Calculated properties

With HISS, we obtain for orthorhombic AsCMo<sub>3</sub> (Cmcm) a volume of the conventional unit cell (Z = 4) of 263.6 Å³.